Computed values

Sb$_{4}$AlN$_{3}$As$_{2}$ (space group Cm, #8); PBEsol; cell volume V (20 atoms): 403.9 Å³
CuSn3O4 (space group P4mm); r2SCAN+D3(BJ); cell volume: 130.6 Å³; number of atoms in the cell: 8
V$_{2}$W$_{3}$Si$_{3}$C (space group P6$_{3}$/mcm, #193); PBE; cell volume V (Z = 2): 231.5 Å³
Sc$_{2}$Ni$_{2}$Ge (space group P4/mbm, #127); r²SCAN; unit-cell volume: 155.8 Å³; number of atoms in the cell: 10
BeTeO4 (space group I-4); r²SCAN; conventional cell volume: 177.7 Å³; number of formula units Z: 2; volume per atom: 14.81 Å³
AlZn2AgSO3 (space group Cm); r²SCAN; conventional cell volume: 221.1 Å³; number of formula units Z: 2
Nd$_{3}$In$_{2}$Al$_{3}$O$_{12}$ (space group Ia-3d, #230); r²SCAN; volume of the conventional unit cell (Z = 8): 2040 Å³
Mn$_{3}$Ge (space group P6$_{3}$/mmc, #194); LDA; unit-cell volume (8 atoms): 88.35 Å³; volume per atom: 11.04 Å³
CaZnMnN$_{2}$ (space group P3m1, #156); r²SCAN; unit cell volume: 62.45 Å³; number of formula units Z: 1
MgAl$_{2}$ (space group Fd-3m, #227); r²SCAN; volume of the conventional unit cell (24 atoms): 441.1 Å³; volume per atom: 18.38 Å³
Ta$_{3}$Re$_{7}$ (space group P3m1, #156); SevenNet-0 (machine-learned potential); unit-cell volume: 160.8 Å³; number of atoms in the cell: 10
YFe2Co3 (space group R3m); r²SCAN; volume of the conventional unit cell (hexagonal axes, Z = 3): 250.0 Å³; volume per atom: 13.89 Å³
Ca$_{2}$N (space group R-3m, #166); optB86b-vdW; volume of the unit cell (hexagonal axes): 209.2 Å³; number of formula units Z: 3
SiGeC$_{2}$ (space group P-4m2, #115); PBEsol; unit-cell volume: 44.37 Å³; number of formula units Z: 1
SnGe$_{5}$ (space group P3m1, #156); MACE-MPA-0 (machine-learned potential); volume of the unit cell: 151.4 Å³; number of formula units Z: 1; volume per atom: 25.23 Å³
Fe$_{5}$GaSn$_{2}$ (space group P4/mmm, #123); PBEsol; cell volume (Z = 2): 213.6 Å³; volume per atom: 13.35 Å³
AsS$_{2}$ (space group C2/m, #12); SCAN+rVV10; cell volume (Z = 4): 249.2 Å³; volume per atom: 20.77 Å³
Sc3AlN4 (space group P4/mmm); PBE; volume of the conventional unit cell (8 atoms): 87.13 Å³
Hf$_{3}$SSe$_{5}$ (space group P3m1, #156); PBE+D3(BJ); volume of the conventional unit cell: 213.9 Å³; number of formula units Z: 1; volume per atom: 23.76 Å³
vacancy-ordered double perovskite Cs$_{2}$SnCl$_{6}$; r2SCAN+rVV10; conventional cell volume: 1088 Å³; number of formula units Z: 4
alpha-RbN$_{3}$; OFR2; conventional cell volume (16 atoms): 289.1 Å³
Ba$_{12}$PtAu$_{6}$ (space group Im-3, #204); r²SCAN; unit cell volume: 1508 Å³; number of formula units Z: 2; volume per atom: 39.69 Å³
titanite (CaTiSiO$_{5}$) (space group C2/c, #15); LAK; unit-cell volume: 373.1 Å³; number of atoms in the cell: 32
Ce$_{2}$MgNi$_{2}$ (space group P4/mbm, #127); r²SCAN; unit cell volume (10 atoms): 203.5 Å³; volume per atom: 20.35 Å³